Calculated properties

Task: estimate the DFT-r2SCAN result for Ca3(BO3)As (P6_3/mmc, #194).
Answer: highest polar longitudinal frequency 1342 cm-1

Task: estimate the DFT-r2SCAN result for TiMoSi4 (C2/m).
Answer: mean Bader basin volume (Ti) 9.5 Å³, mean Bader basin volume (Mo) 14.7 Å³ and mean Bader basin volume (Si) 14.5 Å³

Task: estimate the DFT-r2SCAN result for AgZn2WO6 (C2/m, #12).
Answer: electrons per atom (filled shells, O 2p) 5.0 and band centre from the valence band top (filled shells, O 2p) -3.46 eV

Task: estimate the r2SCAN with HSE06 band edges result for F on O's site in WSb2O6 (P-1) (site 2i at 0.27 0.4 0.81, in the growth that favours it most) (remark: further charges may be stable).
Answer: formation energy with Fermi level at valence band top (charge +1) -1.96 eV and formation energy with Fermi level at valence band top (charge 0) 0.47 eV

Q: What does DFT-r2SCAN give for AgAuAl2O4 (P-6m2, #187) (remark: without LO-TO splitting)?
A: The top optical phonon is 802 cm-1.

Q: What does DFT-r2SCAN give for CaLa2Te3 (P-3m1) (+3.6% shear strain between [0001] and [1-100])?
A: The lowest optical phonon at the zone centre (negative if imaginary) is 68.24 cm⁻¹.

Q: What does DFT-r2SCAN give for MnPd5P (P4/mmm, #123)?
A: The electrons per atom (filled shells, Mn 3d) is 5.4, the band centre from the Fermi level (filled shells, Mn 3d) is -2.97 eV, the electrons per atom (filled shells, Pd 4d) is 9.3, the band centre from the Fermi level (filled shells, Pd 4d) is -3.07 eV, the electrons per atom (filled shells, P 3p) is 3.4 and the band centre from the Fermi level (filled shells, P 3p) is -5.39 eV.

Task: estimate the DFT-r2SCAN result for VNi6Rh2 (C2/m, #12).
Answer: nearest neighbours (Ni–Ni) 2.45 Å and nearest neighbours (V–Rh) 2.48 Å

Q: What does DFT-r2SCAN give for CeAuAl3 (I4mm)?
A: The volume is 20 Å³/atom.

Task: estimate the DFT-r2SCAN result for HoCoSi (Pnma, #62).
Answer: states at the Fermi level 0.67 per eV per atom

Task: estimate the DFT-r2SCAN result for TmRu4B4 (I4_1/acd, #142).
Answer: mean Bader basin volume (Tm) 13.3 Å³, mean Bader basin volume (Ru) 14.6 Å³ and mean Bader basin volume (B) 7.8 Å³

Q: What does r2SCAN+rVV10 give for RbAg3HfSe4 (P-43m, #215)?
A: The energy above hull is 97 meV/atom, the cohesive energy is 3.87 eV/atom, the density is 5.44 g/cm³ and the formation energy with spin-orbit coupling is -0.774 eV/atom.

Q: What does r2SCAN+U give for CaUO3 (Pmma, #51)?
A: The energy above hull is 87 meV/atom and the density is 6.92 g/cm³.
In the lab, CaUO3 (perovskite type) shows a density of 7.57 g/cm³ (X-ray cell volume).

Task: estimate the DFT-r2SCAN result for Bi4Ti3O12 (Pc, #7).
Answer: electrons per atom (filled shells, Bi 6s) 1.8, band centre from the valence band top (filled shells, Bi 6s) -8.11 eV, electrons per atom (filled shells, Bi 6p) 1.3, band centre from the valence band top (filled shells, Bi 6p) -3.71 eV, electrons per atom (filled shells, Ti 3d) 2.0 and band centre from the valence band top (filled shells, Ti 3d) -3.24 eV

Task: estimate the DFT-r2SCAN result for CoRhSi (P4/nmm, #129).
Answer: reflectance (450 nm) 48 %, reflectance (550 nm) 45 %, reflectance (633 nm) 48 % and reflectance (650 nm) 48 %

Task: estimate the r2SCAN with HSE06 band edges result for magnesium incorporated on the lanthanum sublattice (Mg_La) in rhombohedral LaAlO3 (R-3c, #167).
Answer: emission width at 300 K (electron capture at charge 0) 0.62 eV

Task: estimate the DFT-r2SCAN result for BaSmCuS3 (Cmcm, #63).
Answer: mean electron mass 0.60 m_e

Q: What does DFT-r2SCAN give for BiPdSbO6 (P312)?
A: The electronic permittivity is 6.88, the ionic permittivity is 16.3, the refractive index is 2.62, the birefringence is 0.141, the reflectance below the gap is 0.201 and the electronic polarisability is 18.8 Å³ per formula unit.

Task: estimate the DFT-r2SCAN result for SrMg2In4Al (R-3m, #166).
Answer: nearest neighbours (In–Al) 2.83 Å, nearest neighbours (Mg–In) 3.00 Å and nearest neighbours (Sr–In) 3.47 Å

Q: What does DFT-r2SCAN give for La2ZnPtO6 (R-3, #148)?
A: The r2SCAN gap without the coupling is 2.20 eV.

Task: estimate the r2SCAN+rVV10 result for K3Pb2US6 (C2/m, #12).
Answer: volume 27 Å³/atom

Task: estimate the DFT-r2SCAN result for NaLiZn4Ta4F30 (P2/c).
Answer: energy of formation -3.2 eV/atom

Task: estimate the PET-MAD-S 1.6 (machine-learned potential) result for Na2AgAsS4 (I-4, #82).
Answer: bulk modulus 32 GPa

Task: estimate the DFT-r2SCAN result for TiV2Mo2 (Cmcm, #63).
Answer: field gradient Vzz (Ti) 0.54 ×10²¹ V/m², field gradient's asymmetry (Ti) 0.55, quadrupole coupling size (Ti) 3.25 MHz and highest NQR line (Ti) 0.674 MHz

Task: estimate the DFT-HSE06 result for RaBiPtO6 (P312, #149).
Answer: sizes of the largest moments within atomic spheres (Pt) 0.33 μB and sizes of the largest moments within atomic spheres (O) 0.22 μB

Task: estimate the DFT-HSE06 result for the neutral indium vacancy (V_In) (site 2 of 4) in In4Ga3As2Sb5 (P1, #1) (28-atom host supercell).
Answer: density of states within about 0.4 eV of the Fermi level 0.380 states/eV per atom

Task: estimate the DFT-r2SCAN result for schaurteite (Ca3Ge(SO4)2(OH)6·3H2O).
Answer: mean Bader charge (Ca) 1.68 e, mean Bader charge (Ge) 2.54 e, mean Bader charge (H) 0.62 e, mean Bader charge (S) 4.11 e and mean Bader charge (O) -1.37 e

Task: estimate the DFT-r2SCAN result for Bi2TiO5 (Cmc2_1, #36).
Answer: field gradient Vzz (Bi) -49.9 ×10²¹ V/m², field gradient's asymmetry (Bi) 0.51, quadrupole coupling size (Bi) 509 MHz, highest NQR line (Bi) 83.0 MHz, field gradient Vzz (Ti) 3.74 ×10²¹ V/m² and field gradient's asymmetry (Ti) 0.60

Q: What does DFT-r2SCAN give for Ba4Bi2O9 (P-1)?
A: The energy of formation is -2.2 eV/atom.

Q: What does DFT-r2SCAN give for PtIrO4 (P2/m)?
A: The mean Bader basin volume (Pt) is 12.4 Å³, the mean Bader basin volume (Ir) is 12.1 Å³ and the mean Bader basin volume (O) is 10.0 Å³.

Task: estimate the vdW-DF3-opt1 result for LiTlO (R-3m, #166) (remark: without LO-TO splitting).
Answer: top optical phonon 511 cm-1

Task: estimate the DFT-r2SCAN result for Cs4B5C25 (Amm2, #38).
Answer: calculated band gap 0.0 eV